Calculated properties

crystal & symmetry & method & remark & result \\
\hline
tetragonal Ba$_{2}$CaTe$_{2}$ & P4/mbm, tetragonal & r2SCAN+rVV10 & - & formation enthalpy -1.62 eV/atom \\
RbHoSe$_{2}$(10$\bar{1}$1) [R$\bar{3}$m]/TiS$_{3}$(001) [P2$_{1}$/m] junction & - & r2SCAN+rVV10 with HSE06 band edges & 4f levels left out & valence band offset (RbHoSe$_{2}$ relative to TiS$_{3}$) 0.42 eV; conduction band offset (RbHoSe$_{2}$ relative to TiS$_{3}$) 1.90 eV \\